DFT results

Xe in Im-3m, No. 229 by rVV10 => effective mass of electrons 0.36 m_e
RuBi2 in C2/m, No. 12 by HSE06 => calculated band gap E_g 0.0 eV
VNiGa in I4mm, No. 107 by r2SCAN => CIELAB lightness L* 78, a* coordinate in CIELAB color space -1, b* coordinate in CIELAB colour space 1, C* (CIELAB color) 2
Sr2Au5Sn2 in C2/m, No. 12 by r2SCAN => V/N 25 Å^3/atom
V3P in I-4, No. 82 by r2SCAN => E_f -0.7 eV/atom
Ag3VSe2S2 in Cmm2, No. 35, mobile holes (h⁺) by HSE06 + spin-orbit coupling => peak τ-scaled power factor σS²/τ at 300 K 14 ×10¹⁰ W/(m K² s), peak τ-scaled power factor σS²/τ at 600 K 38 ×10¹⁰ W/(m K² s), peak τ-scaled power factor σS²/τ at 900 K 59 ×10¹⁰ W/(m K² s)
CuPdS2 in Pmna, No. 53 by r2SCAN => crystallographic density D_x 5.30 g/cm^3, energy above the convex hull of competing phases 35 meV/atom, cohesive energy E_c 3.82 eV/atom, total DOS at the Fermi energy 0.29 per eV per atom
Pb2(C2O4)Cl2 in C2/m, No. 12, electron carriers by HSE06 + spin-orbit coupling => peak τ-scaled power factor σS²/τ at 300 K 19 ×10¹⁰ W/(m K² s), peak τ-scaled power factor σS²/τ at 600 K 29 ×10¹⁰ W/(m K² s), peak τ-scaled power factor σS²/τ at 900 K 30 ×10¹⁰ W/(m K² s)